Calculations on the tetragonal BaTiO3(110)/perovskite YScO3(001) heterojunction with r²SCAN+rVV10 with HSE06 band edges yield a band offset VBM(BaTiO3) − VBM(YScO3) of -0.420 eV and a band offset CBM(BaTiO3) − CBM(YScO3) of -3.44 eV.